## Co2TeO3F2 in #62, at 300 K
r2SCAN+U results
force from third-order IFCs as % of that from second-order IFCs at classical thermal displacements: 17
Γ_4ph as a percentage of Γ_total for heat-carrying phonons: 5
wave-like tunneling share of κ_L in percent: 11

## Ca2MgN2 in P21/c, at 300 K
DFT (r2SCAN) results
force from third-order IFCs as % of that from second-order IFCs at classical thermal displacements: 15
Γ_4ph as a percentage of Γ_total for heat-carrying phonons: 3
wave-like tunneling share of κ_L in percent: 9

## Pd3Ta2S8 in #55, at 300 K
DFT (r2SCAN) results
force from third-order IFCs as % of that from second-order IFCs at classical thermal displacements: 15
Γ_4ph as a percentage of Γ_total for heat-carrying phonons: 5
wave-like tunneling share of κ_L in percent: 1

## Se2S in #5, at 600 K
r2SCAN+rVV10 results
force from third-order IFCs as % of that from second-order IFCs at classical thermal displacements: 28
Γ_4ph as a percentage of Γ_total for heat-carrying phonons: 20
wave-like tunneling share of κ_L in percent: 12

## MgCdSi2P4 in I-4, at 600 K
DFT (r2SCAN) results
force from third-order IFCs as % of that from second-order IFCs at classical thermal displacements: 23
Γ_4ph as a percentage of Γ_total for heat-carrying phonons: 14
wave-like tunneling share of κ_L in percent: 3

## Na2ZnO2 in P21/c, at 300 K
DFT (r2SCAN) results
force from third-order IFCs as % of that from second-order IFCs at classical thermal displacements: 25
Γ_4ph as a percentage of Γ_total for heat-carrying phonons: 11
wave-like tunneling share of κ_L in percent: 20

## BiAgCaSr in #216, at 300 K
r2SCAN+rVV10 results
force from third-order IFCs as % of that from second-order IFCs at classical thermal displacements: 24
Γ_4ph as a percentage of Γ_total for heat-carrying phonons: 18
wave-like tunneling share of κ_L in percent: 9

## KNd2NbO6 in C2/m, at 600 K
DFT (r2SCAN) results
force from third-order IFCs as % of that from second-order IFCs at classical thermal displacements: 21
Γ_4ph as a percentage of Γ_total for heat-carrying phonons: 8
wave-like tunneling share of κ_L in percent: 26